- PbV2(P2O7)2 in #2: r²SCAN+U Curie–Weiss temperature 7.9 K
- Ca2MnF6 in #136: r²SCAN+U Curie–Weiss temperature 0.25 K
- MnV2S4 in #12: r²SCAN Curie–Weiss temperature -108 K
- Sr2CoN2 in #139: r²SCAN Curie–Weiss temperature -33 K